First-principles data

Cu7PdP8N16 (I-4) by B3LYP => net moment per formula unit 0.00 μB
Mn4Ti5 (No. 162) by PBEsol => net moment per formula unit 0.00 μB